Simulation summary

DFT-r2SCAN gives TbFe2Ge2 (I4/mmm, No. 139) a Curie temperature without 4f moments of 1080 K, a mean field temperature without 4f moments of 1660 K, a Curie Weiss temperature without 4f moments of 1660 K and a magnon bandwidth of 667 meV.